Crystal; Symmetry; Method; Result
Rb₄MgCo₃F₁₂; Im-3m; PBE+U; unit cell volume (Z = 2) 576.0 Å³
La₃Pt₂Al₉; Immm; r2SCAN; "unit cell volume 571.5 Å³; number of atoms in the cell 28"
cubic barium fluoride; -; PET-OMat (a learned potential that was trained on PBE), at its own relaxed structure and not DFT's; unit cell volume (12 atoms) 247.8 Å³
Np₂PuF₁₁; Ibam; r²SCAN+U; "unit cell volume 995.1 Å³; number of atoms in the cell 56"
FeGe2; I4/mcm; r2SCAN; unit cell volume (12 atoms) 172.4 Å³
Li2GaAlO4; C2/m; RPBE; "unit cell volume 145.5 Å³; number of formula units Z 2"
Sc₆ZnS₂; P-62c; r2SCAN; "unit cell volume 343.0 Å³; number of atoms in the cell 18"
L12 Ag₃Au; Pm-3m; LDA; "unit cell volume 65.30 Å³; number of atoms in the cell 4"